Computed values

Formula & Space group & Case & Method & Vacuum work function [eV] & measured \\
\hline
CsCl-type YZn & - & (110) slab & r2SCAN & 3.6 & - \\
Na$_{8}$Ta$_{9}$N$_{18}$ & No. 12 & (22$\bar{1}$) slab & r2SCAN & 2.7 & - \\
Ca$_{3}$ScAl$_{8}$ & No. 160 & (01$\bar{1}$2) slab, terminated by half a plane of Ca, with 6 Al beneath & r2SCAN & 2.5 & - \\
Ba$_{8}$Au$_{5}$ & No. 12 & (31$\bar{2}$) slab & r2SCAN & 2.4 & - \\
MnP-type NiSi & Pnma & (012) surface, no spin & r2SCAN & 4.7 & NiSi (Pnma): work function 4.84 eV \\
Zr$_{2}$Rh$_{5}$Ga & No. 55 & (041) slab & r2SCAN & 4.5 & - \\
In4SbTe3 & I4/mmm & (100) surface, 15.3 Å film & r2SCAN & 4.3 & - \\
TiFe$_{2}$Al$_{5}$ & No. 139 & (100) slab, 7.8 Å slab & PBEsol & 4.5 & - \\